DFT results

With r2SCAN meta-GGA, we obtain for tetragonal Pb2GeS2Se [I4/mmm] a unit cell volume (Z = 2) of 302.9 Å³.
Calculations on tetragonal Hf2MnIn [P4/mmm] with DFT (PBEsol) yield a volume of the unit cell of 72.81 Å³, a number of formula units Z of 1 and a volume per atom of 18.20 Å³.
With r2SCAN meta-GGA, we obtain for orthorhombic SrGd2O4 [Pnma] a unit cell volume (28 atoms) of 423.9 Å³.
With DFT (PBEsol), we obtain for trigonal InAl5As4Sb2 [P3m1] a unit cell volume of 308.8 Å³ and a number of atoms in the cell of 12.
Calculations on monoclinic AlInGa4P2Sb4 [Cm] with HSE06 hybrid DFT yield a cell volume V of 648.4 Å³, a number of atoms in the cell of 24 and a volume per atom of 27.02 Å³.
With r2SCAN+rVV10, we obtain for hexagonal Sc5BiSb4 [P6_3/mmc] a conventional cell volume (Z = 2) of 510.6 Å³ and a volume per atom of 25.53 Å³.
With r2SCAN meta-GGA, we obtain for tetragonal Cr5Ir [P4/mmm] (remark: doubtful) a unit cell volume of 79.38 Å³, a number of atoms in the cell of 6 and a volume per atom of 13.23 Å³.
With MACE-MPA-0 (machine-learned potential), we obtain for monoclinic Ge3Se2O4 [C2] a volume of the unit cell of 371.1 Å³ and a number of formula units Z of 2.
With r2SCAN meta-GGA, we obtain for Ni9RuCu2 [P-3m1] a volume of the conventional unit cell of 131.8 Å³ and a number of formula units Z of 1.
Calculations on monoclinic SiSe2 [P2_1/c] with r2SCAN meta-GGA yield a volume of the conventional unit cell of 960.7 Å³ and a number of atoms in the cell of 36.
With DFT (PBE), we obtain for trigonal BaLa2Au3Ge3 [P3m1] a cell volume of 231.4 Å³ and a number of atoms in the cell of 9.
Calculations on monoclinic CaMgY2O8 [Cm] with MACE-MPA-0 (machine-learned potential) yield a unit cell volume (Z = 2) of 327.5 Å³ and a volume per atom of 13.65 Å³.
Calculations on cubic Cu6SnWSe8 [F-43m] with DFT-LDA yield a volume of the unit cell of 1358 Å³ and a number of formula units Z of 4.
Calculations on Nb6IrAl [Pm-3] with r2SCAN+SOC yield a unit cell volume of 137.5 Å³, a number of formula units Z of 1 and a volume per atom of 17.18 Å³.
Calculations on cubic Mo [Im-3m] with r2SCAN meta-GGA yield a volume of the conventional unit cell of 31.28 Å³, a number of atoms in the cell of 2 and a volume per atom of 15.64 Å³.
With HSE06+D3(BJ), we obtain for C2H6Br5SeTa [Cmc21] a unit cell volume (Z = 4) of 1152 Å³.